A neutral La interstitial in La2Y3ScTe6 (space group P-1) (36-atom cell, from the pure elements) was studied in DFT-r2SCAN, where its defect formation enthalpy ΔH_f equals 1.94 eV.
trigonal intermetallic Nb₃Co₈Pt (space group P3m1) was studied in DFT-r2SCAN, where its average QTAIM charge of Nb equals 1.05 e, its average QTAIM charge of Co equals -0.26 e and its average QTAIM charge of Pt equals -1.05 e.